| Crystal | Symmetry | System | Theory | Remark | Result |
|---|---|---|---|---|---|
| barium strontium oxide (BaSr3O3) | R3m | - | MACE-MPA-0+D3(BJ) (machine-learned potential) | - | compression modulus 27 GPa |
| CdHgZn4Se2Te4 | C222 | periodic 1/1 multilayer | DFT (PBEsol) | - | ΔH_f -0.28 eV atom⁻¹ |
| CsSCN | Pnma | (010) surface | the study of adsorption in HSE06 (starting from r²SCAN's structures) | - | E_ads(H) from HSE06 1.45 eV |
| Pb0.733Sc0.267S | Fm-3m | chemically disordered alloy | r²SCAN+rVV10 | The cell didn't keep the structure that is given, since its atoms moved up to 1.2 Å from their sites and it was strained by 10%, so its values are those of a distorted form | ΔH_f -1.03 eV atom⁻¹ |